First-principles data

- CaMg2N2 [P-3m1], hole transport: r2SCAN + spin-orbit coupling Seebeck coefficient at 900 K (doping 1e+18 per cm³) 812 μV/K, Seebeck coefficient at 900 K (doping 1e+19 per cm³) 613 μV/K, Seebeck coefficient at 900 K (doping 1e+20 per cm³) 416 μV/K, Seebeck coefficient at 900 K (doping 1e+21 per cm³) 229 μV/K
- Al2CS [P-4m2]: PBEsol elastic constant C13 82.51 GPa, elastic constant C33 188.4 GPa, elastic constant C44 82.37 GPa, Poisson's ratio (Hill average) 0.263, longitudinal speed of sound in a polycrystal 8.778 km/s, transverse speed of sound in a polycrystal 4.978 km/s
- NaRaIrH6 [F-43m]: r2SCAN shifted to the HSE06 gap onset of direct absorption at 10 per μm 5.40 eV, direct absorption at 589 nm 0.00 per μm, efficiency of an ideal solar cell 0.5 μm thick by direct absorption 0.0 %
- ordered InP0.75Sb0.25 [I-42m]: M06-SX calculated smallest direct gap 0.942 eV
- NaAs [P4/mmm]: r2SCAN density 4.12 g/cm³, energy above competing phases 183 meV/atom, cohesive energy 2.31 eV/atom, states at Fermi level 0.30 per eV per atom
- NiCr2S4 [Fd-3m]: r2SCAN volume 17 Å³/atom
- C8H11N3O4 [P21]: r2SCAN+rVV10 calculated least direct gap 3.24 eV
- V3Al [P4/mmm]: r2SCAN + spin-orbit coupling magnetic anisotropy constant 0.095 MJ/m³, magnetic anisotropy energy 0.017 meV per magnetic atom